DFT results

| Compound | Symmetry | Theory | Result |
|---|---|---|---|
| LiMnAuTe2 | P3m1 | r2SCAN+rVV10 | conventional cell volume 120.1 Å³; number of formula units Z 1 |
| SnHfO₄ | No. 88 | PBEsol | conventional cell volume (24 atoms) 268.4 Å³ |
| VO₂Te | No. 12 | r2SCAN+U | volume of the conventional unit cell (Z = 2) 112.4 Å³ |
| Gd₂Fe₂I | No. 194 | r2SCAN | unit cell volume 247.6 Å³; number of atoms in the cell 10 |
| Sr₂Zn₂In₂Al₃Ga | No. 5 | rev-vdW-DF2 | conventional cell volume (20 atoms) 462.2 Å³ |
| Sc₃ZrPt₂ | No. 123 | HSE06 | unit cell volume (Z = 1) 118.1 Å³; volume per atom 19.69 Å³ |
| YMnCuGe2 | I-4m2 | r2SCAN | cell volume V (Z = 2) 174.4 Å³ |
| Pr₂O₃ (praseodymium(III) oxide) | No. 164 | r2SCAN | unit cell volume 76.23 Å³; number of formula units Z 1; volume per atom 15.25 Å³ |